## In2GaAlAs4 (Cm)
DFT-PBE results
conventional cell volume: 427.4 Å³
number of formula units Z: 2